crystal, space group, theory, extinction coefficient k of the film at 193 nm, Re(ñ) of the film at 193 nm
Ni3B, "Pnma, orthorhombic", "r2SCAN, with independent particles", 1.91, 1.69